Simulation summary

With Boltzmann equation in r2SCAN+U, we obtain for monoclinic Mo$_{2}$La$_{5}$O$_{12}$ (space group No. 5) a share of the lattice thermal conductivity that is tunnelling between modes at 300 K by the Boltzmann equation in r2SCAN+U of 10.53 % and a mean width of the phonons, as a share of their frequency, in r2SCAN+U at 300 K of 2.8 %.